DFT results

[DFT (r2SCAN)] sulvanite Cu₃VS₄ (space group P4̄3m) (remark: signs depend on the cell's orientation): piezoelectric charge constant (d14) = -4.6 pC/N
[r2SCAN+rVV10] Ag₆TeS₂ (space group C2/m) (remark: has imaginary modes): lowest phonon frequency ω_min (imaginary shown as negative) = -37 cm⁻¹
[r2SCAN shifted to the HSE06 gap] Ca₂Al₂Hf₂O₉ (calcium aluminum hafnium oxide) (space group Pbcn): absorption threshold for vertical transitions at α = 1 μm⁻¹ = 6.91 eV, computed absorption threshold measured from the band-gap energy = 0.07 eV, absorption threshold for vertical transitions at α = 10 μm⁻¹ = 7.12 eV, 589 nm absorption coefficient due to k-conserving transitions = 0.00 per μm, ideal solar cell efficiency η (thickness L = 0.5 μm, direct absorption) = 0.0 %
[DFT (r2SCAN)] Ti₄NbCu₃ intermetallic (space group P4/mmm): near-Fermi-level density of states (DOS, window half-width ≈ 0.2 eV) = 0.947 states/eV per atom, degree of spin polarisation around EF = 4.67 %, highest spin moment of any atom = 0.796 μB
[DFT (r2SCAN)] NaBiSe2 (space group R-3m): rigidity modulus = 24 GPa, E = 59 GPa
[hybrid DFT (HSE06)] HgSc₂Se₄ (mercury scandium selenide) (space group P4̄2m): lowest optical phonon frequency at Γ (imaginary shown as negative) = 31.83 cm⁻¹
[DFT (r2SCAN)] Co₂Ni₂GePb (space group P4mm) (remark: without LO-TO splitting): highest phonon wavenumber at q = 0 (without LO–TO splitting) = 297 cm⁻¹
[DFT (r2SCAN)] YSc₅Zn₆ intermetallic (space group Immm): Vzz at the Y nucleus = -1.64 ×10²¹ V/m², asymmetry parameter of the electric field gradient at Y = 0.33